Ca4Ge4O20Ti3Zr in No. 2 by r²SCAN shifted to the HSE06 gap -> E_onset (direct absorption, α = 1/μm) 4.82 eV, calculated absorption onset relative to the band gap 0.18 eV, E_onset (direct absorption, α = 10/μm) 5.06 eV, absorption coefficient at 589 nm from direct transitions 0.00 per μm, theoretical maximum power conversion efficiency of a 0.5 μm thick solar cell from direct absorption 0.0 %
C17H14CoN2O4 in No. 2 by r²SCAN+rVV10 shifted to the HSE06 gap -> E_onset (direct absorption, α = 1/μm) 3.23 eV, calculated absorption onset relative to the band gap 0.01 eV, E_onset (direct absorption, α = 10/μm) 4.58 eV, absorption coefficient at 589 nm from direct transitions 0.00 per μm, theoretical maximum power conversion efficiency of a 0.5 μm thick solar cell from direct absorption 2.5 %
C5H9NO2PbS in No. 4 by r²SCAN+rVV10 shifted to the HSE06 gap -> E_onset (direct absorption, α = 1/μm) 4.39 eV, calculated absorption onset relative to the band gap 0.25 eV, E_onset (direct absorption, α = 10/μm) 4.41 eV, absorption coefficient at 589 nm from direct transitions 0.00 per μm, theoretical maximum power conversion efficiency of a 0.5 μm thick solar cell from direct absorption 0.0 %
Al2BaSe4 in No. 66 by r²SCAN+rVV10 shifted to the HSE06 gap -> E_onset (direct absorption, α = 1/μm) 4.38 eV, calculated absorption onset relative to the band gap 0.35 eV, E_onset (direct absorption, α = 10/μm) 4.92 eV, absorption coefficient at 589 nm from direct transitions 0.00 per μm, theoretical maximum power conversion efficiency of a 0.5 μm thick solar cell from direct absorption 0.0 %